Computed values

BiInS (bismuth indium sulfide) (#12) was studied in HSE06 with spin–orbit coupling, where its thermoelectric power of the undoped crystal along its lowest-resistivity direction at 300 K equals 151 μV/K, its thermoelectric power of the undoped crystal along its lowest-resistivity direction at 600 K equals 126 μV/K, its thermoelectric power of the undoped crystal along its lowest-resistivity direction at 900 K equals 116 μV/K, its undoped Seebeck coefficient along the second-best conducting direction at 300 K equals -360 μV/K, its undoped Seebeck coefficient along the second-best conducting direction at 600 K equals -270 μV/K and its undoped Seebeck coefficient along the second-best conducting direction at 900 K equals -237 μV/K.
Ta4Co5As5 (tantalum cobalt arsenide) (#82) was studied in r2SCAN with spin–orbit coupling (remark: The undoped crystal's own electrons and holes change the coefficient by 10 μV/K or more up to 10¹⁹ per cm³ at 900 K, and the second set's often at heavier doping and lower temperature too. Those values, of which some even have their sign reversed, hang on the gap, and on giving electrons and holes the same relaxation time. r2SCAN usually makes a gap too narrow. HSE06 gives these bands a gap of 1.81 eV; The holes are so heavy that they may hop rather than move in bands, which the calculation assumes), where its thermoelectric power of the undoped crystal at 900 K equals -662 μV/K.
WTe2 (tungsten telluride) (#160) was studied in HSE06 with spin–orbit coupling, where its Seebeck tensor component Saa at 600 K without doping equals 34 μV/K, its Seebeck tensor component Saa at 900 K without doping equals -30 μV/K, its Seebeck coefficient Sc of the undoped material at 600 K equals -951 μV/K and its Seebeck coefficient Sc of the undoped material at 900 K equals -638 μV/K.
Within r2SCAN with spin–orbit coupling, chalcopyrite AgGaS2 (#122) is found to have a thermoelectric power of the undoped crystal at 900 K of -690 μV/K.
Ba5P2O2 (Ima2) was studied in r2SCAN with spin–orbit coupling, where its Seebeck tensor component Saa at 900 K without doping equals -590 μV/K, its intrinsic b-axis thermopower at 900 K equals -688 μV/K and its Seebeck coefficient Sc of the undoped material at 900 K equals -482 μV/K.
AgTeSe3 (#12) was studied in r2SCAN with spin–orbit coupling (remark: The undoped crystal's own electrons and holes change the coefficient by 10 μV/K or more up to 10²⁰ per cm³ at 300 K, up to 10²⁰ at 600 K and up to 10²¹ at 900 K, and the second set's often at heavier doping and lower temperature too. Those values, of which some even have their sign reversed, hang on the overlap, and on giving electrons and holes the same relaxation time. r2SCAN can close a real gap. HSE06 gives these bands a gap of 0.16 eV), where its Seebeck coefficient S of the undoped material at 300 K along the principal axis of lowest conductivity equals -75 μV/K, its Seebeck coefficient S of the undoped material at 600 K along the principal axis of lowest conductivity equals -101 μV/K and its Seebeck coefficient S of the undoped material at 900 K along the principal axis of lowest conductivity equals -129 μV/K.
Within r2SCAN with spin–orbit coupling, LuAgSi (lutetium silver silicide) (#189) (remark: The undoped crystal's own electrons and holes change the coefficient by 10 μV/K or more up to 10²¹ per cm³ at 300 K, up to 10²¹ at 600 K and up to 10²¹ at 900 K, and the second set's often at heavier doping and lower temperature too. Those values, of which some even have their sign reversed, hang on the overlap, and on giving electrons and holes the same relaxation time. r2SCAN can close a real gap. HSE06 gives these bands no gap) is found to have a thermoelectric power of the undoped crystal at 300 K of -12 μV/K, a thermoelectric power of the undoped crystal at 600 K of -11 μV/K and a thermoelectric power of the undoped crystal at 900 K of -3 μV/K.
BaTeS2 (#44) was studied in r2SCAN with spin–orbit coupling (remark: The undoped crystal's own electrons and holes change the coefficient by 10 μV/K or more up to 10¹⁸ per cm³ at 900 K, and the second set's often at heavier doping and lower temperature too. Those values hang on the gap, and on giving electrons and holes the same relaxation time. r2SCAN usually makes a gap too narrow. HSE06 gives these bands a gap of 1.64 eV), where its thermoelectric power of the undoped crystal at 600 K equals 269 μV/K and its thermoelectric power of the undoped crystal at 900 K equals 110 μV/K.
Within r2SCAN with spin–orbit coupling, Zn2SnGeN4 (#82) (remark: The undoped crystal's own electrons and holes change the coefficient by 10 μV/K or more up to 10¹⁸ per cm³ at 900 K, and the second set's often at heavier doping and lower temperature too. Those values hang on the gap, and on giving electrons and holes the same relaxation time. r2SCAN usually makes a gap too narrow. HSE06 gives these bands a gap of 2.03 eV) is found to have a thermoelectric power of the undoped crystal at 900 K of -449 μV/K.
Ag2MgSnS4 (silver magnesium tin sulfide) (#82) was studied in r2SCAN with spin–orbit coupling (remark: The undoped crystal's own electrons and holes change the coefficient by 10 μV/K or more up to 10¹⁸ per cm³ at 900 K, and the second set's often at heavier doping and lower temperature too. Those values hang on the gap, and on giving electrons and holes the same relaxation time. r2SCAN usually makes a gap too narrow. HSE06 gives these bands a gap of 1.94 eV), where its Seebeck tensor component Saa at 900 K without doping equals -569 μV/K and its Seebeck coefficient Sc of the undoped material at 900 K equals -552 μV/K.
BaMg2P2 (P-3m1) was studied in r2SCAN with spin–orbit coupling, where its thermoelectric power of the undoped crystal at 900 K equals -258 μV/K.
Within r2SCAN with spin–orbit coupling, HgZnTe2 (mercury zinc telluride) (#8) (remark: The undoped crystal's own electrons and holes change the coefficient by 10 μV/K or more up to 10¹⁸ per cm³ at 600 K and up to 10¹⁹ at 900 K, and the second set's often at heavier doping and lower temperature too. Those values, of which some even have their sign reversed, hang on the gap, and on giving electrons and holes the same relaxation time. r2SCAN usually makes a gap too narrow. HSE06 gives these bands a gap of 0.72 eV) is found to have a Seebeck coefficient S of the undoped material at 300 K along the principal axis of lowest conductivity of -453 μV/K, a Seebeck coefficient S of the undoped material at 600 K along the principal axis of lowest conductivity of -224 μV/K and a Seebeck coefficient S of the undoped material at 900 K along the principal axis of lowest conductivity of -153 μV/K.
Within HSE06 with spin–orbit coupling, YZnGe (yttrium zinc germanide) (#194) is found to have a thermoelectric power of the undoped crystal at 600 K of -13 μV/K and a thermoelectric power of the undoped crystal at 900 K of -18 μV/K.
CdSiP2 (#122) was studied in r2SCAN with spin–orbit coupling, where its thermoelectric power of the undoped crystal at 900 K equals -352 μV/K.
Within HSE06 with spin–orbit coupling, GeTe2 (#122) is found to have a Seebeck tensor component Saa at 300 K without doping of -163 μV/K, a Seebeck tensor component Saa at 600 K without doping of -81 μV/K, a Seebeck tensor component Saa at 900 K without doping of -52 μV/K, a Seebeck coefficient Sc of the undoped material at 300 K of 234 μV/K and a Seebeck coefficient Sc of the undoped material at 900 K of -35 μV/K.
Within HSE06 with spin–orbit coupling, AgCd2GaSe4 (silver cadmium gallium selenide) (#121) is found to have a Seebeck tensor component Saa at 900 K without doping of -605 μV/K and a Seebeck coefficient Sc of the undoped material at 900 K of -585 μV/K.
Within HSE06 with spin–orbit coupling, Sb2TeS2 (#166) is found to have a Seebeck tensor component Saa at 600 K without doping of -502 μV/K, a Seebeck tensor component Saa at 900 K without doping of -315 μV/K, a Seebeck coefficient Sc of the undoped material at 600 K of 318 μV/K and a Seebeck coefficient Sc of the undoped material at 900 K of 212 μV/K.
Within HSE06 with spin–orbit coupling, Ag2InGaSe4 (silver indium gallium selenide) (#82) is found to have a thermoelectric power of the undoped crystal at 600 K of -710 μV/K and a thermoelectric power of the undoped crystal at 900 K of -486 μV/K.
Within r2SCAN with spin–orbit coupling, Sr4BiAsO (#107) is found to have a Seebeck tensor component Saa at 600 K without doping of -68 μV/K, a Seebeck tensor component Saa at 900 K without doping of -72 μV/K, a Seebeck coefficient Sc of the undoped material at 600 K of -932 μV/K and a Seebeck coefficient Sc of the undoped material at 900 K of -604 μV/K.
BaGe2As2 (P42mc) was studied in r2SCAN with spin–orbit coupling (remark: The undoped crystal's own electrons and holes change the coefficient by 10 μV/K or more up to 10¹⁸ per cm³ at 600 K and up to 10¹⁹ at 900 K, and the second set's often at heavier doping and lower temperature too. Those values hang on the gap, and on giving electrons and holes the same relaxation time. r2SCAN usually makes a gap too narrow. HSE06 gives these bands a gap of 0.69 eV), where its Seebeck tensor component Saa at 300 K without doping equals -111 μV/K, its Seebeck tensor component Saa at 600 K without doping equals -89 μV/K, its Seebeck tensor component Saa at 900 K without doping equals -74 μV/K, its Seebeck coefficient Sc of the undoped material at 300 K equals 154 μV/K, its Seebeck coefficient Sc of the undoped material at 600 K equals 117 μV/K and its Seebeck coefficient Sc of the undoped material at 900 K equals 112 μV/K.
Within r2SCAN with spin–orbit coupling, Hg2GeSiP4 (#82) (remark: The undoped crystal's own electrons and holes change the coefficient by 10 μV/K or more up to 10¹⁸ per cm³ at 900 K, and the second set's often at heavier doping and lower temperature too. Those values hang on the gap, and on giving electrons and holes the same relaxation time. r2SCAN usually makes a gap too narrow. HSE06 gives these bands a gap of 1.43 eV) is found to have a Seebeck tensor component Saa at 600 K without doping of -486 μV/K, a Seebeck tensor component Saa at 900 K without doping of -331 μV/K, a Seebeck coefficient Sc of the undoped material at 600 K of -347 μV/K and a Seebeck coefficient Sc of the undoped material at 900 K of -246 μV/K.
Within r2SCAN with spin–orbit coupling, In2TeSe (#187) (remark: The undoped crystal's own electrons and holes change the coefficient by 10 μV/K or more up to 10¹⁸ per cm³ at 600 K and up to 10¹⁹ at 900 K, and the second set's often at heavier doping and lower temperature too. Those values, of which some even have their sign reversed, hang on the gap, and on giving electrons and holes the same relaxation time. r2SCAN usually makes a gap too narrow. HSE06 gives these bands a gap of 0.59 eV) is found to have a thermoelectric power of the undoped crystal at 300 K of -180 μV/K, a thermoelectric power of the undoped crystal at 600 K of -109 μV/K and a thermoelectric power of the undoped crystal at 900 K of -83 μV/K.
TiSnS3 (titanium tin sulfide) (#62) was studied in r2SCAN with spin–orbit coupling (remark: The undoped crystal's own electrons and holes change the coefficient by 10 μV/K or more up to 10¹⁹ per cm³ at 600 K and up to 10²⁰ at 900 K, and the second set's often at heavier doping and lower temperature too. Those values hang on the gap, and on giving electrons and holes the same relaxation time. r2SCAN usually makes a gap too narrow. HSE06 gives these bands a gap of 0.82 eV), where its thermoelectric power of the undoped crystal at 300 K equals 185 μV/K, its thermoelectric power of the undoped crystal at 600 K equals 88 μV/K and its thermoelectric power of the undoped crystal at 900 K equals 50 μV/K.
Sr5Sn2P6 (strontium tin phosphide) (#55) was studied in r2SCAN with spin–orbit coupling (remark: The undoped crystal's own electrons and holes change the coefficient by 10 μV/K or more up to 10¹⁸ per cm³ at 600 K and up to 10¹⁹ at 900 K, and the second set's often at heavier doping and lower temperature too. Those values hang on the gap, and on giving electrons and holes the same relaxation time. r2SCAN usually makes a gap too narrow. HSE06 gives these bands a gap of 1.02 eV), where its thermoelectric power of the undoped crystal at 600 K equals -204 μV/K and its thermoelectric power of the undoped crystal at 900 K equals -176 μV/K.